Simulation summary

Calculations on ScTiNi4Al2 in P4/mmm with MACE-MPA-0 (machine-learned potential) yield a unit cell volume (8 atoms) of 106.1 Å³. Calculations on Ta2S5 in #65 with DFT-r2SCAN yield a unit cell volume (Z = 2) of 350.0 Å³. With rev-vdW-DF2, we obtain for VPtSe3Te in #8 a unit cell volume of 263.0 Å³, a number of formula units Z of 2 and a volume per atom of 21.91 Å³. Calculations on Sc2Ni3Ge in P63/mmc with DFT-r2SCAN yield a unit cell volume of 168.4 Å³, a number of formula units Z of 2 and a volume per atom of 14.03 Å³. Calculations on Nb2Mo4IrAl in #6 with SOGGA11 yield a unit cell volume of 126.5 Å³ and a number of atoms in the cell of 8. With DFT-HSE06, we obtain for NaBeP in #194 a unit cell volume of 102.4 Å³ and a number of formula units Z of 2. With r²SCAN+rVV10, we obtain for HgIn2S4 thiospinel a unit cell volume of 1292 Å³ and a number of atoms in the cell of 56. With DFT-r2SCAN, we obtain for Mg2Rh2O5 in #55 a unit cell volume (36 atoms) of 358.9 Å³.